r²SCAN+U+rVV10 run on FeCrO4Br (Imm2, orthorhombic) finished: conventional cell volume (14 atoms) = 235.5 Å³, volume per atom = 16.82 Å³
r2SCAN run on SrCa3Si4 (Pmm2) finished: conventional cell volume = 197.9 Å³, number of formula units Z = 1
LDA run on AlBNP (Pmm2, orthorhombic) finished: conventional cell volume (Z = 1) = 43.35 Å³
r²SCAN+U run on TlBiFe2O5 (P4/mmm, tetragonal) finished: conventional cell volume (Z = 1) = 119.7 Å³, volume per atom = 13.30 Å³
HSEsol run on Cs2PtH2 (P63/mmc) finished: conventional cell volume = 248.1 Å³, number of formula units Z = 2
r2SCAN run on WPd8 (I4/mmm, tetragonal) finished: conventional cell volume (Z = 2) = 267.5 Å³
r2SCAN run on copper aluminate spinel finished: conventional cell volume (56 atoms) = 527.5 Å³
r²SCAN+rVV10 run on La3ScAs4 (R-3m, rhombohedral) finished: conventional cell volume (hexagonal axes, 48 atoms) = 1296 Å³
LDA run on BiYO2Te (I4mm, tetragonal) finished: conventional cell volume (Z = 2) = 186.4 Å³
PBEsol run on Co3NiAl3 (R3m, rhombohedral) finished: conventional cell volume (hexagonal axes) = 251.9 Å³, number of atoms in the cell = 21
LAK run on YGa2 (P6/mmm) finished: conventional cell volume (Z = 1) = 64.74 Å³
r2SCAN run on V2FePd8 (C2/m) finished: conventional cell volume = 319.4 Å³, number of formula units Z = 2
vdW-DF3-opt2 run on hcp Ar (P63/mmc) finished: conventional cell volume (2 atoms) = 71.42 Å³
PBEsol run on vaesite (nickel disulfide) finished: conventional cell volume = 168.2 Å³, number of atoms in the cell = 12
PBEsol run on Ti2NbC (C2/m, monoclinic) finished: conventional cell volume = 111.1 Å³, number of atoms in the cell = 8, volume per atom = 13.88 Å³
r2SCAN run on HfNi2Si2 (P4/nmm, tetragonal) finished: conventional cell volume = 132.9 Å³, number of atoms in the cell = 10
LDA run on sodium bismuth sulfide (R-3m, rhombohedral) finished: conventional cell volume (hexagonal axes) = 273.5 Å³, number of atoms in the cell = 12
PET-OMAD-S (machine-learned potential) run on MgLa6Ga (P4/mmm, tetragonal) finished: conventional cell volume (8 atoms) = 241.0 Å³, volume per atom = 30.12 Å³
r2SCAN run on MgPb3Se2Te2 (Cmm2, orthorhombic) finished: conventional cell volume (16 atoms) = 505.0 Å³, volume per atom = 31.56 Å³
PBEsol run on Ga3AlPSb3 (Pmm2, orthorhombic) finished: conventional cell volume = 210.7 Å³, number of formula units Z = 1, volume per atom = 26.33 Å³
r2SCAN run on CaMgSb (I4/mmm, tetragonal) finished: conventional cell volume = 319.8 Å³, number of formula units Z = 4, volume per atom = 26.65 Å³
PBEsol run on ScHfSi (P63/mmc, hexagonal) finished: conventional cell volume = 107.9 Å³, number of atoms in the cell = 6, volume per atom = 17.99 Å³
r2SCAN run on Ta6Nb3Ru (P21/m) finished: conventional cell volume = 350.0 Å³, number of atoms in the cell = 20, volume per atom = 17.50 Å³
r2SCAN run on Cu2InIrO6 (C2/c, monoclinic) finished: conventional cell volume = 469.2 Å³, number of formula units Z = 4
LAK run on tetragonal CsAuI3 perovskite (I4/mmm) finished: conventional cell volume (20 atoms) = 899.6 Å³, volume per atom = 44.98 Å³
PET-OMAD-S (machine-learned potential) run on AlBN2 (P-4m2, tetragonal) finished: conventional cell volume (Z = 2) = 64.17 Å³, volume per atom = 8.021 Å³
LDA run on LaTlSe2 (R-3m, rhombohedral) finished: conventional cell volume (hexagonal axes, Z = 3) = 356.0 Å³
r²SCAN+U run on vanadium pentoxide (I213, cubic) finished: conventional cell volume (28 atoms) = 814.0 Å³
r²SCAN+rVV10 run on LaBr4O2(ClO2) (P-1) finished: conventional cell volume (20 atoms) = 449.8 Å³
r2SCAN run on rubidium hexaiodostannate (P4/mnc, tetragonal) finished: conventional cell volume (Z = 2) = 791.8 Å³
r²SCAN+rVV10 run on ammonia gallane (R3m, rhombohedral) finished: conventional cell volume (hexagonal axes) = 229.2 Å³, number of formula units Z = 3
HSE06 run on double perovskite Ba2ScTaO6 (Fm-3m, cubic) finished: conventional cell volume = 556.9 Å³, number of atoms in the cell = 40